monoclinic Ru5Rh (Cm) was studied in r2SCAN meta-GGA, where its energy above hull (E_hull) equals 7 meV per atom, its cohesion energy equals 6.15 eV atom⁻¹, its density of states at the Fermi level equals 0.82 per eV per atom, its γ_band equals 11.58 mJ/(mol K²) and its calculated density equals 12.45 g/cm3.
Within PBEsol+DMFT, tetragonal SrZrPd2 (P4/mmm) is found to have a Sommerfeld coefficient of 5.844 mJ/(mol K²).
amorphous Te-Sb-S-Ge (13 at.% Sb, 6 at.% S and 5 at.% Ge, balance Te) was studied in r2SCAN+rVV10 (remark: a learned potential made the glass), where its vibrational entropy at 300 K equals 5.98 k_B per atom and its energy of zero-point motion equals 18.4 meV per atom.
hexagonal In2Nb3Se4S2 (P-6m2) was studied in r2SCAN+rVV10, where its energy above hull (E_hull) equals 55 meV per atom, its cohesion energy equals 4.81 eV atom⁻¹, its density of states at the Fermi level equals 0.31 per eV per atom, its γ_band equals 8.0 mJ/(mol K²) and its calculated density equals 6.17 g/cm3.
Within r2SCAN meta-GGA, orthorhombic LaAlSi2 (Pnma) is found to have an energy above hull (E_hull) of 80 meV per atom, a cohesion energy of 4.70 eV atom⁻¹, a density of states at the Fermi level of 0.43 per eV per atom, a γ_band of 4.04 mJ/(mol K²) and a calculated density of 4.52 g/cm3.
hexagonal Ca3NiAl3Si2 (P-62m) was studied in PBEsol+DMFT, where its Sommerfeld coefficient equals 9.315 mJ/(mol K²).
rhombohedral K2NiRh3F12 (R-3m) was studied in r2SCAN+U, where its energy above hull (E_hull) equals 60 meV per atom, its density of states at the Fermi level equals 0.25 per eV per atom, its γ_band equals 10.8 mJ/(mol K²) and its calculated density equals 3.96 g/cm3.
Within PBEsol+DMFT, tetragonal CaRu2As2 (I4/mmm) is found to have a Sommerfeld coefficient of 3.705 mJ/(mol K²).
Ba2CaPt2 (Immm) was studied in r2SCAN meta-GGA, where its energy above hull (E_hull) equals 101 meV per atom, its cohesion energy equals 4.24 eV atom⁻¹, its density of states at the Fermi level equals 0.49 per eV per atom, its γ_band equals 5.75 mJ/(mol K²), its calculated density equals 7.56 g/cm3 and its DFT+SOC formation energy equals -0.688 eV atom⁻¹.
Ti2WAl5 (Pmmm) was studied in PBEsol+DMFT, where its Sommerfeld coefficient equals 12.976 mJ/(mol K²).
monoclinic Ni5As4 (C2/m) was studied in r2SCAN meta-GGA, where its energy above hull (E_hull) equals 98 meV per atom, its cohesion energy equals 4.07 eV atom⁻¹, its density of states at the Fermi level equals 0.57 per eV per atom, its γ_band equals 11.97 mJ/(mol K²) and its calculated density equals 7.59 g/cm3.
Within r2SCAN meta-GGA, NiAs-type MnSe is found to have a molar heat capacity at constant volume at 50 K of 18.4 J/(mol K), a molar heat capacity at constant volume at 100 K of 36.6 J/(mol K), a molar heat capacity at constant volume at 200 K of 46.0 J/(mol K), a molar heat capacity at constant volume at 298 K of 48.0 J/(mol K), a molar heat capacity at constant volume at 600 K of 49.4 J/(mol K) and a molar heat capacity at constant volume at 1000 K of 49.8 J/(mol K). When MnSe (Fm-3m) is measured, the heat capacity is 51 J/(mol K) (298 K).